Zn₂STe (space group No. 156), P = 0.5 GPa | PBEsol (remark: without LO-TO splitting) | highest zone-center phonon: 301 cm⁻¹
Nd₂Hf₂O₇ pyrochlore | r2SCAN (remark: 4f moments left out) | magnetic moment: 0.0 μB per atom
1T-TiSe₂, 2D form, 4L | PBE+D3(BJ) | cleavage energy: 0.6 J/m²
BiHgO₂Br (space group No. 15) | r²SCAN+D4 | calculated band gap: 2.1 eV
rock-salt TiN (space group Fm-3m), +2.4% uniaxial strain along [111] | PBEsol | lowest optical phonon at the zone centre (negative if imaginary): 516.2 cm⁻¹ | resistivity from phonons at 300 K (in the basal plane): 14.79 μΩ cm | resistivity from phonons at 300 K (along c): 15.86 μΩ cm | electron-phonon coupling constant λ: 0.691 | electrons' mean free path at 300 K: 4.112 nm; vs expt.: unstrained TiN (NaCl type, Fm-3m): resistivity = 22 μΩ cm; unstrained TiN (fcc, Fm-3m): resistivity = 21.7 μΩ cm (293 K)
Cs₂PaCl₆ (space group No. 225) | HSE06 | calculated least direct gap: 3.41 eV
AcIr₂(311) surface (space group No. 227) | PBE | surface energy: 1.4 J/m²
MnMoCl₆ (space group No. 1) | r²SCAN+U+rVV10 | calculated least direct gap: 0.79 eV